DFT results

Q: What does DFT-r2SCAN give for Nb2RhAu (space group P4/mmm)?
A: The plasma frequency is 6.07 eV, the vF,rms is 6.12 ×10⁵ m/s, the ρλ is 8.68 ×10⁻¹⁶ Ω m², the minimum unscreened plasma frequency is 5.90 eV, the plasma frequency along the direction where it is highest is 6.15 eV and the resistivity × MFP along the best axis is 8.44 ×10⁻¹⁶ Ω m².

Task: estimate the DFT-r2SCAN result for monoclinic Sc2YGe (space group P21/c, no. 14) (remark: the magnetic order is undecided).
Answer: maximum on-site magnetic moment 0.27 μ_B, μ_0M_s 0.14 T, magnitude of the spin polarization at the Fermi level 41 % and energy advantage of parallel spin alignment over the best alternative arrangement 0.0 meV per magnetic atom

Q: What does SevenNet-0 (machine-learned potential) give for monoclinic Na2RbGd3S6 (space group C2/m, no. 12)?
A: The lowest optical phonon frequency at Γ (imaginary shown as negative) is 66.12 1/cm.

Q: What does DFT-r2SCAN give for hexagonal Al3NiMg2 (space group P63/mmc, no. 194)?
A: The unscreened plasma energy of the conduction electrons is 5.17 eV, the minimum principal-axis bare plasma energy ħω_p,min is 4.44 eV, the lowest plasmon energy is 15.13 eV, the plasmonic quality factor −ε1/ε2 at 633 nm is 0.32, the total solar absorptance of an opaque surface is 33 % and the VLT (10 nm film) is 14 %.

Task: estimate the DFT-r2SCAN result for monoclinic Pb2SiSe4 (space group P21/c, no. 14).
Answer: bulk modulus B0 15 GPa

Task: estimate the r2SCAN+rVV10 result for orthorhombic CuGd2KSe4 (space group Cmcm, no. 63) (at 300 K).
Answer: a-axis lattice thermal conductivity of a single 100 nm grain 2.4 W/mK, b-axis lattice thermal conductivity of a single 100 nm grain 0.97 W/mK and κL ∥ c (within one 100 nm grain) 1.1 W/mK

Task: estimate the DFT-r2SCAN result for orthorhombic TiFeRbS3 (space group Cmcm, no. 63).
Answer: electron effective mass for density of states calculations 3.2 m₀, conduction-band effective DOS at 300 K 1.4e+20 cm⁻³, energy distance to the next-lowest conduction band with the same spin orientation 0.00 eV, valence-band hole effective mass 1.3 m₀, mdh* 5.0 m₀ and effective density of states for holes at T = 300 K 2.8e+20 cm⁻³

Q: What does DFT-r2SCAN give for tetragonal NpNa2F8 (space group I4/mmm, no. 139)?
A: The energy above the convex hull is 29 meV per atom, the cohesive energy is 4.38 eV atom⁻¹, the crystallographic density Dx is 4.59 g/cc and the formation energy per atom including spin-orbit coupling is -3.173 eV atom⁻¹.

Q: What does r2SCAN+rVV10 give for ZrS3 monolayer supported on Ru(0001) (remark: the sheet didn't stay whole)?
A: The unrelaxed separation energy per unit area is 2.798 J/m^2, the monolayer–substrate separation is 1.999 Å, the contact work function is 5.136 eV and the vacuum level with the sheet relative to that without it is -0.186 eV.

Task: estimate the DFT-r2SCAN result for cubic AuAgPdY (space group F-43m, no. 216).
Answer: Im ε_inter at ħω = 0.5 eV 80, Im ε_inter at ħω = 0.75 eV 98, Im ε_inter at ħω = 1 eV 34, Im ε_inter at ħω = 1.25 eV 15, Im ε_inter at ħω = 1.5 eV 7.4 and Im ε_inter at ħω = 2 eV 2.8

Task: estimate the MACE-MPA-0 (machine-learned potential) result for TiVWMn (space group F-43m).
Answer: bulk modulus B0 205 GPa

Task: estimate the r2SCAN+U result for Zn2NiSeO6 (space group C2/c).
Answer: mean atomic volume 11 Å³ per atom